Computed values

a-Hf0.8Ba0.2O1.8 on top of 4H-SiC; r2SCAN with hybrid band edges (remark: a learned potential made the glass); hole injection barrier: 2.195 eV